Within r2SCAN+DMFT at 600 K with a fixed double counting, tetragonal Fe2B [I4/mcm] (double counting: fixed, bands: r2scan, kelvin: 600) is found to have a magnetic ions' share of the states at the poorer edge of the gap by DMFT, taken as 0 if there is no gap or a wide band sets it of 0.00 %. Within r2SCAN+DMFT at 600 K with a fixed double counting, Fe3MnV4 [Im-3m] (double counting: fixed, bands: r2scan, kelvin: 600) is found to have a magnetic ions' share of the states at the poorer edge of the gap by DMFT, taken as 0 if there is no gap or a wide band sets it of 0.00 %.